First-principles data

At the HSE06 level, monoclinic Al4Pd3CuZr4 [P2/m, no. 10] shows a volume of the unit cell (12 atoms) of 203.3 Å³ and a volume per atom of 16.94 Å³. At the PBE+U level, rhombohedral NbNi3Na2O8 [R-3m, no. 166] shows a volume of the unit cell (hexagonal axes, Z = 3) of 504.4 Å³ and a volume per atom of 12.01 Å³. According to r²SCAN+U, CrOBr [Pmmn] has a volume of the unit cell of 108.9 Å³, a number of atoms in the cell of 6 and a volume per atom of 18.15 Å³. According to r²SCAN, tetragonal VCu2NaS4 [P-42m, no. 111] has a volume of the unit cell (8 atoms) of 197.4 Å³ and a volume per atom of 24.68 Å³.